Simulation summary

Compound & Space group & Theory & Result \\
\hline
tetragonal Sm$_{2}$VO$_{4}$(PO$_{4}$) & No. 119 & DFT-r2SCAN & conventional cell volume 321.1 Å³; number of atoms in the cell 24; volume per atom 13.38 Å³ \\
BiSb3As4S4 & Cm & vdW-DF2 & unit cell volume (24 atoms) 700.0 Å³ \\
tetragonal AlB$_{2}$N$_{3}$ & No. 119 & DFT-r2SCAN & volume of the unit cell 87.49 Å³; number of formula units Z 2 \\
Sr2HfSnO6 & P4/mmm & DFT (LDA) & unit cell volume (10 atoms) 132.5 Å³ \\